Sc4As3Se [Pm-3m] | PBEsol | unit cell volume (8 atoms): 157.7 Å³ | volume per atom: 19.71 Å³
Sr2MgWO6 [I4/m] | r2SCAN | cell volume V: 247.4 Å³ | number of formula units Z: 2
Hg2SeTe [P3m1] | r2SCAN | volume of the conventional unit cell: 130.6 Å³ | number of formula units Z: 1
Ag2SnPbI6 [P4/m] | optB88-vdW | cell volume: 441.3 Å³ | number of formula units Z: 1
PtAg3 [Pm-3m] | SevenNet-0 (machine-learned potential) | unit-cell volume: 69.16 Å³ | number of atoms in the cell: 4
TaNbC2 [P-6] | PBE | unit cell volume: 146.5 Å³ | number of formula units Z: 3 | volume per atom: 12.21 Å³
Li2MnCr3O8 [P6_3mc] | MACE-MPA-0 (machine-learned potential) | cell volume (Z = 2): 279.9 Å³
Au2Al2GeO6 [C2/m] | PBEsol | conventional cell volume (Z = 2): 263.0 Å³ | volume per atom: 11.96 Å³
CdSnO2 [P2_1/m] | vdW-DF-cx | volume of the unit cell: 138.7 Å³ | number of formula units Z: 2 | volume per atom: 17.34 Å³
Ta4CrW3N4 [I4mm] | MACE-MPA-0 (machine-learned potential) | unit cell volume: 290.0 Å³ | number of formula units Z: 2 | volume per atom: 12.08 Å³
CsGe2SiP3 [C2/m] | r2SCAN+rVV10 | unit cell volume: 706.2 Å³ | number of formula units Z: 4
cubic LaH2 | LDA | unit-cell volume: 171.7 Å³ | number of formula units Z: 4
CrMn3Ni2 [Amm2] | PET-OMAD-S (machine-learned potential) | unit cell volume: 124.8 Å³ | number of formula units Z: 2
ZrPtZn11 [C2/m] | r2SCAN | volume of the conventional unit cell: 384.0 Å³ | number of atoms in the cell: 26
Fe5Co4Si3 [P3m1] | r2SCAN | volume of the unit cell: 129.7 Å³ | number of formula units Z: 1
ZrPd2Ga [P6_3/mmc] | PBEsol | cell volume V: 133.8 Å³ | number of formula units Z: 2
Cs2Rb2KTlCd2Ga2Se8 [P2_1] | r2SCAN | volume of the conventional unit cell: 1197 Å³ | number of formula units Z: 2
Al4P3As [Pm] | GFN1-xTB (tight binding) | volume of the unit cell (16 atoms): 343.2 Å³ | volume per atom: 21.45 Å³
V3BC [C2/m] | r2SCAN | conventional cell volume (Z = 4): 201.2 Å³
CuCr2O4(SO4)2 [P2_1/c] | r2SCAN | unit-cell volume: 767.0 Å³ | number of atoms in the cell: 68
ordered Sc0.5In0.25Al0.25N [R-3m] | MS1 | cell volume (hexagonal axes): 265.2 Å³ | number of atoms in the cell: 24 | volume per atom: 11.05 Å³
Mg3HgTeSe3 [R3m] | r2SCAN | unit cell volume (hexagonal axes): 688.0 Å³ | number of formula units Z: 3
Bi2Ti2O7 [Cc] | r2SCANh | volume of the unit cell (44 atoms): 568.9 Å³ | volume per atom: 12.93 Å³
beta-Sc | revPBE | unit cell volume: 50.81 Å³ | number of atoms in the cell: 2
Ca2TiO4 [I4/mmm] | PBEsol | unit cell volume (Z = 2): 171.8 Å³
ScTe2Sb3Se [R3m] | PBE+D3(BJ) | cell volume V (hexagonal axes, 21 atoms): 585.9 Å³ | volume per atom: 27.90 Å³
Cd4As2Br3 [Pa-3] | LDA | unit cell volume (Z = 8): 1914 Å³
Ta2Rh2In [I4/mmm] | BEEF-vdW | cell volume: 174.2 Å³ | number of formula units Z: 2
anatase TiO2 [I4_1/amd] | PBEsol | unit-cell volume: 136.2 Å³ | number of atoms in the cell: 12
HgZn3Te4 [R3m] | r2SCAN | unit cell volume (hexagonal axes): 725.1 Å³ | number of formula units Z: 3 | volume per atom: 30.21 Å³
Sr2IrNiO6 [I4/m] | PBE+U | conventional cell volume: 252.0 Å³ | number of atoms in the cell: 20
DyZnPO [R-3m] | MACE-MPA-0 (machine-learned potential) | volume of the conventional unit cell (hexagonal axes): 402.7 Å³ | number of atoms in the cell: 24